| formula | symmetry | theory | energy above competing phases [meV/atom] |
|---|---|---|---|
| BaTh2Pd3P3 | P-6m2 | r²SCAN | -15 |
| Ca5Si2N6 | Cm | r²SCAN | 12 |